| crystal | space group | functional | remark | total magnetic moment per formula unit [μ_B] |
|---|---|---|---|---|
| CuGaMn | P6<sub>3</sub>/mmc, no. 194 | r2SCAN | other calculations of this phase find no net moment | 3.61 |
| CrIr<sub>3</sub> | Pm-3m, no. 221 | PBEsol | - | 1.13 |
| Co<sub>2</sub>Mn<sub>2</sub>Ni<sub>3</sub> | Cmmm, no. 65 | BEEF-vdW | not the ground state | 11.56 |
| Mn2Sb2Te5 | P-3m1 | r2SCAN | other calculations of this phase find no net moment | 10.01 |